Calculated properties

Crystal	Space group	System	Method	Remark	Result
CrCo₂Zn	P4/mmm	-	r²SCAN	With all its spins parallel, the crystal lies 16 meV per spin above this order in r2SCAN, which is far less than in the model. So its spins don't follow the model, and none of these values can be relied on	average spin moment per Cr atom including induced moments 1.85 Bohr magnetons; average spin moment per Co atom including induced moments 1.34 Bohr magnetons
trigonal MgAl₂C₂(0001)/zinc-blende ZnTe(110) heterostructure	-	-	r2SCAN+rVV10 with HSE06 band edges	-	VBM of MgAl₂C₂ relative to ZnTe 0.25 eV; CBM of MgAl₂C₂ relative to ZnTe 0.74 eV
NpPo	R-3m	-	r2SCAN+rVV10	-	Po-site Vzz 4.81 ×10²¹ V/m²; η of the EFG at Po 0.00
C₉H₁₄N₃O₁₀S₃Tb	P-1	-	r2SCAN+rVV10	-	energy separation between the two highest valence bands 0.06 eV
RbCuInCl₆	C2	-	r2SCAN+rVV10	-	energy above the convex hull 36 meV per atom; cohesive energy 3.15 eV/atom; ρ_calc 3.08 g/cm³
C₁₀H₂₄AlNO	P-1	-	r2SCAN+rVV10	-	electron DOS mass mde 2.6 m₀; effective DOS Nc (T = 300 K) 1.1e+20 cm⁻³; spacing of the two lowest CBs 0.08 eV; effective hole mass 3.1 m₀; mh* (DOS) 5.4 m₀; effective density of states in the valence band at room temperature 3.1e+20 cm⁻³
MoSb₂S	C2/m	-	r²SCAN	-	L* 75; a* -1; color parameter b* -1; CIELAB chroma C* 1
Ti₄NiBi₂	I4/mcm	-	r²SCAN	-	atomic volume 19.4 Å³/atom
BiAsO₄	I4₁/a	-	r2SCAN shifted to the HSE06 gap	-	photon energy at which the direct absorption coefficient reaches 1 μm⁻¹ 4.56 eV; calculated absorption threshold measured from the band-gap energy 0.18 eV; photon energy at which the direct absorption coefficient reaches 10 μm⁻¹ 4.82 eV; α_dir(589 nm) 0.00 per μm; ideal solar cell efficiency η (thickness L = 0.5 μm, direct absorption) 0.0 %
ZrFe6Ge6	P6/mmm	-	r²SCAN	-	λ_dip (reflectance) 460 nm; R_min at the reflectivity dip 47 %
CdHg₃S₄	Amm2	-	rMS-RPBEl	doubtful: it includes the strain energy of another functional's geometry	ΔE relative to the I-42m configuration -0.555 meV per atom
CuAu-ordered GaAlAs₂	P-4m2	-	r²SCAN	-	electron occupation of the 4p subshell per arsenic atom 3.8; band center ε_4p − E_VBM of occupied As states -2.75 eV
LiSrSbS₃	P2₁/c	-	r²SCAN	-	second-order elastic constant C11 66.5 GPa; second-order elastic constant C12 15.2 GPa; second-order elastic constant C13 17.3 GPa; second-order elastic constant C22 58.5 GPa; second-order elastic constant C23 23.9 GPa; second-order elastic constant C33 43.2 GPa
Er₅Rh₂Te₂	Cmce	neutral erbium vacancy (V_Er), Er-rich chemical potentials	r2SCAN+rVV10	-	energy of formation 1.70 eV
TlCuSnTe3	P21/m	-	r2SCAN+rVV10	-	Tl 6s partial density of states at the Fermi level per eV per Tl atom 0.041; Tl 6p partial density of states at the Fermi level per eV per Tl atom 0.21; Cu 3d partial density of states at the Fermi level per eV per Cu atom 0.20; Sn 5s partial density of states at the Fermi level per eV per Sn atom 0.36; Sn 5p partial density of states at the Fermi level per eV per Sn atom 0.033; Te 5s partial density of states at the Fermi level per eV per Te atom 0.010
CdBeSe₂	I-42d	600 K	r²SCAN	-	size of cubic forces relative to harmonic forces in per cent for classical thermal motion 28; % of heat-carrying phonon scattering from 4ph processes 18; percentage contribution of tunneling to thermal conductivity 5
Sc₃MgZn₂	P4/mmm	-	r²SCAN	-	energy above the convex hull 6 meV per atom; cohesive energy 3.07 eV/atom; ρ_calc 4.00 g/cm³
Na3GaSe3	P21/c	-	HSE06	-	calculated smallest direct gap 3.28 eV; bandgap calculated with spin–orbit coupling (SOC) 3.19 eV
La3Te4	I-43d	+2% uniaxial strain along [110]	optB88-vdW	doubtful: the result may owe much to the strain of another method's geometry	N(E) within ~0.4 eV of EF 0.885 states/eV per atom
HfTaTe₄	C2/m	-	r2SCAN+rVV10	-	Hf-site Vzz -14.7 ×10²¹ V/m²; η of the EFG at Hf 0.24; modulus of the hafnium nuclear quadrupole coupling e²Qq/h 1202 MHz; maximum hafnium nuclear quadrupole resonance (NQR) frequency 256 MHz; Ta-site Vzz -16.5 ×10²¹ V/m²; η of the EFG at Ta 0.33
Ca₃AgV₄(PO₄)₈	C2/m	-	r2SCAN+U	-	atomic volume 11.9 Å³/atom
BaMg₂IrAl	P4/mmm	-	r²SCAN	-	bulk modulus B 60 GPa
V₆FeCo	Pm-3	-	r²SCAN	-	d ln μ/d ln V of the magnetic moment μ 6.78; bulk modulus −V(∂P/∂V) 204 GPa
Ca₂Ge₇O₁₆	P-4b2	-	r²SCAN	-	energy above the convex hull 2 meV per atom; cohesive energy 5.19 eV/atom; ρ_calc 4.66 g/cm³
Ba₃Cr₂H₁₂	P-3m1	-	r²SCAN	-	atomic volume 13.9 Å³/atom
SrCaAgBi	F-43m	-	HSE12s	-	calculated lowest direct bandgap 0.209 eV
Mg₁₄AlSn	Amm2	-	PBEsol	doubtful	N(E) within ~0.4 eV of EF 0.384 states/eV per atom
Sr₂YGeS₅	Cmc2₁	-	r²SCAN	-	second-order elastic constant C44 21.6 GPa; second-order elastic constant C55 30.0 GPa; second-order elastic constant C66 30.2 GPa
Cs₂LiCr₃F₁₂	R-3m	-	r2SCAN+U	-	E_form -3.13 eV/atom
Ba₂GeO₄	Pna2₁	-	HSE06	-	calculated smallest direct gap 5.83 eV; bandgap calculated with spin–orbit coupling (SOC) 5.83 eV
Y₆In₂NO	Fm-3m	-	LDA	-	N(E) within ~0.4 eV of EF 0.487 states/eV per atom
Pd₇Zn	Fm-3m	-	r²SCAN	-	atomic volume 14.7 Å³/atom